AuSc$_{3}$Si$_{3}$ (space group Pnma, no. 62)
functional: r2SCAN
convex hull distance ΔE$_{hull}$: 5 meV per atom
cohesive energy of the solid: 5.05 eV per atom
DOS at the Fermi level: 0.29 per eV per atom
bare Sommerfeld coefficient: 4.76 mJ/(mol K²)
density ρ: 5.58 g cm⁻³
E$_{form}$ (SOC): -0.850 eV per atom

SC16 CuCl
functional: r2SCAN
C$_{V}$ at 50 K: 19.0 J/(mol K)
C$_{V}$ at 100 K: 34.8 J/(mol K)
C$_{V}$ at 200 K: 45.0 J/(mol K)
C$_{V}$ at 298 K: 47.6 J/(mol K)
C$_{V}$ at 600 K: 49.2 J/(mol K)
C$_{V}$ at 1000 K: 49.6 J/(mol K)
measured: CuCl (F-43m): heat capacity = 48.6 J/(mol K) (298 K)

BeZnSiO$_{4}$ (space group R3, no. 146)
functional: first-order quasi-harmonic phonons in HSE06 (with r2SCAN's k-mesh correction)
coefficient of linear thermal expansion α$_{L}$ at 300 K, averaged over directions (HSE06 hybrid functional): 2.6 ppm/K
HSE06 mean CLTE, 300 K to 1000 K: 4.6 ppm/K
HSE06 Grüneisen parameter γ at 300 K: 0.51
HSE06-calculated thermal pressure slope α$_{V}$·K$_{T}$ at 300 K: 1.25 MPa/K
HSE06 bulk modulus (Reuss average) at 300 K: 157.2 GPa
HSE06 isobaric heat capacity at 300 K: 109.9 J/(mol K)

Rh$_{3}$CoFe$_{4}$ (space group P4/mmm, no. 123)
functional: r2SCAN
convex hull distance ΔE$_{hull}$: 10 meV per atom
cohesive energy of the solid: 5.19 eV per atom
DOS at the Fermi level: 0.78 per eV per atom
bare Sommerfeld coefficient: 14.64 mJ/(mol K²)
density ρ: 9.50 g cm⁻³

Ti$_{3}$AgSr$_{4}$O$_{12}$ (space group Im$\bar{3}$m, no. 229)
functional: r2SCAN
convex hull distance ΔE$_{hull}$: 82 meV per atom
cohesive energy of the solid: 5.77 eV per atom
DOS at the Fermi level: 0.15 per eV per atom
bare Sommerfeld coefficient: 7.0 mJ/(mol K²)
density ρ: 5.40 g cm⁻³

RuNa$_{3}$O$_{4}$ (space group C2/m, no. 12)
functional: r2SCAN
phonon contribution to the entropy (T = 50 K): 8.0 J/(mol K)
phonon contribution to the entropy (T = 100 K): 36.0 J/(mol K)
phonon contribution to the entropy (T = 200 K): 103.2 J/(mol K)
phonon contribution to the entropy (T = 298 K): 160.8 J/(mol K)
phonon contribution to the entropy (T = 600 K): 284.0 J/(mol K)
phonon contribution to the entropy (T = 1000 K): 382.4 J/(mol K)

hexagonal delafossite FeAgO$_{2}$
functional: harmonic phonons (r2SCAN+U, with PBEsol+U's Born charges)
harmonic isochoric heat capacity at 298 K from r2SCAN with a Hubbard U correction: 80.8 J/(mol K)

AlHfSc$_{2}$ (space group P4/mmm, no. 123)
functional: r2SCAN
convex hull distance ΔE$_{hull}$: 66 meV per atom
cohesive energy of the solid: 4.72 eV per atom
DOS at the Fermi level: 0.83 per eV per atom
bare Sommerfeld coefficient: 7.80 mJ/(mol K²)
density ρ: 5.74 g cm⁻³
E$_{form}$ (SOC): -0.220 eV per atom

NiHfSi (space group Pnma, no. 62)
functional: r2SCAN, harmonic, at constant volume
harmonic heat capacity at 298 K by r2SCAN: 66.6 J/(mol K)

Al$_{6}$MgSiSb$_{8}$ (space group P$\bar{4}$2m, no. 111)
functional: a learned potential, quasi-harmonic to first order, at constant pressure, without any electrons' part, on a structure that the potential relaxed and DFT didn't
constant-pressure heat capacity at 300 K from a machine-learning potential: 363 J/(mol K)

Sc6MnSb2 (space group P-62m)
functional: r2SCAN
convex hull distance ΔE$_{hull}$: 0.0 meV per atom
cohesive energy of the solid: 4.25 eV per atom
DOS at the Fermi level: 0.47 per eV per atom
bare Sommerfeld coefficient: 9.99 mJ/(mol K²)
density ρ: 4.59 g cm⁻³
E$_{form}$ (SOC): -0.644 eV per atom

KZr$_{2}$As$_{3}$O$_{12}$ (space group R$\bar{3}$c, no. 167)
functional: r2SCAN
C$_{V}$ at 50 K: 76 J/(mol K)
C$_{V}$ at 100 K: 162 J/(mol K)
C$_{V}$ at 200 K: 274 J/(mol K)
C$_{V}$ at 298 K: 331 J/(mol K)
C$_{V}$ at 600 K: 407 J/(mol K)
C$_{V}$ at 1000 K: 432 J/(mol K)

Cu2CdSnSe2S2 (space group C2)
functional: r2SCAN
C$_{V}$ at 50 K: 72.8 J/(mol K)
C$_{V}$ at 100 K: 131.2 J/(mol K)
C$_{V}$ at 200 K: 175.2 J/(mol K)
C$_{V}$ at 298 K: 187.2 J/(mol K)
C$_{V}$ at 600 K: 196.8 J/(mol K)
C$_{V}$ at 1000 K: 198.4 J/(mol K)

W2VS3Se3 (space group Cm)
functional: PBEsol+DMFT
Sommerfeld coefficient: 13.302 mJ/(mol K²)

Ga$_{6}$CuPd$_{2}$ (space group P$\bar{3}$m1, no. 164)
functional: r2SCAN
convex hull distance ΔE$_{hull}$: 10 meV per atom
cohesive energy of the solid: 3.57 eV per atom
DOS at the Fermi level: 0.30 per eV per atom
bare Sommerfeld coefficient: 6.48 mJ/(mol K²)
density ρ: 7.63 g cm⁻³

Y6Ge2AsTe3 (space group C2/m)
functional: r2SCAN+rVV10
convex hull distance ΔE$_{hull}$: 0.0 meV per atom
cohesive energy of the solid: 5.29 eV per atom
DOS at the Fermi level: 0.19 per eV per atom
bare Sommerfeld coefficient: 5.5 mJ/(mol K²)
density ρ: 5.79 g cm⁻³
E$_{form}$ (SOC): -1.560 eV per atom

glassy 70HfO$_{2}$-19SrO-11ZrO$_{2}$ (mol%)
functional: r2SCAN+rVV10
remark: a learned potential made the glass
phonon entropy at 300 K: 2.61 k_B per atom
zero-point vibrational energy: 64.0 meV per atom

SrBa$_{2}$Si$_{6}$ (space group R$\bar{3}$, no. 148)
functional: r2SCAN
direction-averaged CLTE at 300 K: 10.28 ppm/K
heat-capacity-weighted average of the mode Grüneisen parameters at 300 K: 1.109
constant-pressure heat capacity (Cp) at 300 K: 207.18 J/(mol K)
third-law entropy at 298.15 K: 273.06 J/(mol K)

Ru$_{4}$Tm$_{3}$Ge$_{13}$ (space group Pm$\bar{3}$n, no. 223)
functional: r2SCAN
convex hull distance ΔE$_{hull}$: 60 meV per atom
DOS at the Fermi level: 0.31 per eV per atom
bare Sommerfeld coefficient: 14.6 mJ/(mol K²)
density ρ: 8.61 g cm⁻³

Ca3MoO6 (space group P21/c)
functional: r2SCAN, quasi-harmonic to first order, at constant pressure, with the electrons' part, if any
heat capacity at constant pressure at 300 K (r2SCAN): 200 J/(mol K)

CaAg2As2 (space group I4/mmm)
functional: r2SCAN
convex hull distance ΔE$_{hull}$: 90 meV per atom
cohesive energy of the solid: 3.16 eV per atom
DOS at the Fermi level: 0.39 per eV per atom
bare Sommerfeld coefficient: 4.60 mJ/(mol K²)
density ρ: 6.37 g cm⁻³

La2NiO2 (space group I4/mmm)
functional: PBEsol+DMFT
remark: doubtful: the cell's symmetry or starting geometry may have kept it from a lower structure
Sommerfeld coefficient: 40.815 mJ/(mol K²)

CoSrLiF$_{6}$ (space group P2$_{1}$/c, no. 14)
functional: r2SCAN+U
C$_{V}$ at 50 K: 38.7 J/(mol K)
C$_{V}$ at 100 K: 95.4 J/(mol K)
C$_{V}$ at 200 K: 162.9 J/(mol K)
C$_{V}$ at 298 K: 190.8 J/(mol K)
C$_{V}$ at 600 K: 215.1 J/(mol K)
C$_{V}$ at 1000 K: 220.5 J/(mol K)

Ir$_{4}$Fe$_{5}$ (space group I4/mmm, no. 139), [110]–[001] shear strain: +3.6%
functional: PBEsol+DMFT
remark: not the ground state
Sommerfeld coefficient: 63.666 mJ/(mol K²)

In$_{2}$PtRh$_{3}$La$_{2}$ (space group P3m1, no. 156)
functional: r2SCAN
convex hull distance ΔE$_{hull}$: 79 meV per atom
cohesive energy of the solid: 5.08 eV per atom
DOS at the Fermi level: 0.53 per eV per atom
bare Sommerfeld coefficient: 10.00 mJ/(mol K²)
density ρ: 9.90 g cm⁻³
E$_{form}$ (SOC): -0.738 eV per atom

Fe$_{2}$P (space group I4/mcm, no. 140)
functional: PBEsol+DMFT
Sommerfeld coefficient: 36.87 mJ/(mol K²)

TbCu2In (space group Fm-3m)
functional: r2SCAN
convex hull distance ΔE$_{hull}$: 29 meV per atom
DOS at the Fermi level: 0.32 per eV per atom
bare Sommerfeld coefficient: 3.04 mJ/(mol K²)
density ρ: 9.29 g cm⁻³

PdHfSi (space group C2/m, no. 12)
functional: PBEsol
lowest ω$_{opt}$(Γ) (< 0 if imaginary): 109.8 cm-1
direction-averaged CLTE at 300 K: 8.298 ppm/K
heat-capacity-weighted average of the mode Grüneisen parameters at 300 K: 1.889
constant-pressure heat capacity (Cp) at 300 K: 69.90 J/(mol K)
third-law entropy at 298.15 K: 93.69 J/(mol K)

Cu$_{2}$Ag$_{2}$AsO$_{6}$ (space group C2/m, no. 12)
functional: r2SCAN
convex hull distance ΔE$_{hull}$: 43 meV per atom
cohesive energy of the solid: 3.79 eV per atom
DOS at the Fermi level: 0.19 per eV per atom
bare Sommerfeld coefficient: 4.8 mJ/(mol K²)
density ρ: 6.26 g cm⁻³

Au3GaSb (space group P21/m)
functional: r2SCAN
convex hull distance ΔE$_{hull}$: 79 meV per atom
cohesive energy of the solid: 3.16 eV per atom
DOS at the Fermi level: 0.31 per eV per atom
bare Sommerfeld coefficient: 3.65 mJ/(mol K²)
density ρ: 11.2 g cm⁻³
E$_{form}$ (SOC): -0.037 eV per atom

TiTeSe (space group P2$_{1}$/m, no. 11)
functional: r2SCAN+rVV10
convex hull distance ΔE$_{hull}$: 12 meV per atom
cohesive energy of the solid: 4.44 eV per atom
DOS at the Fermi level: 0.28 per eV per atom
bare Sommerfeld coefficient: 1.95 mJ/(mol K²)
density ρ: 5.60 g cm⁻³
E$_{form}$ (SOC): -1.062 eV per atom
measured: TiTeSe (CdI2 type, P-3m1): density = 5.79 g/cm³ (X-ray diffraction)

Ba4SrTa3O12 (space group Im-3m)
functional: r2SCAN
convex hull distance ΔE$_{hull}$: 78 meV per atom
cohesive energy of the solid: 6.57 eV per atom
DOS at the Fermi level: 0.29 per eV per atom
bare Sommerfeld coefficient: 13.6 mJ/(mol K²)
density ρ: 7.63 g cm⁻³
E$_{form}$ (SOC): -3.175 eV per atom